r2SCAN+U gives V<sub>6</sub>O<sub>11</sub>F (Pm) a unit-cell volume of 180.4 Å³ and a number of atoms in the cell of 18.
r2SCAN+rVV10 predicts that SrCa2CdBr8 (P2/m) has a volume of the unit cell (12 atoms) of 388.1 Å³.
GGA-PBEsol gives orthorhombic perovskite CaVO<sub>3</sub> a volume of the unit cell of 208.9 Å³ and a number of formula units Z of 4.
r2SCAN+rVV10 predicts that Cu<sub>3</sub>TiS<sub>4</sub> (P-43m) has a volume of the unit cell (8 atoms) of 157.1 Å³ and a volume per atom of 19.64 Å³.
r²SCAN gives Ag<sub>4</sub>Au<sub>2</sub>TaNbS<sub>8</sub> (P-4m2) a cell volume of 436.1 Å³ and a number of formula units Z of 1.
GGA-PBEsol gives Nb<sub>3</sub>Mo (Fmmm) a cell volume V of 537.8 Å³ and a number of atoms in the cell of 32.
r²SCAN predicts that Cs2P2SO5 (Imm2) has a unit-cell volume (Z = 2) of 475.1 Å³ and a volume per atom of 23.75 Å³.
PET-OMat-S (machine-learned potential) gives Ta<sub>4</sub>ReWTiMn (Pmm2) a unit cell volume of 392.8 Å³ and a number of formula units Z of 3.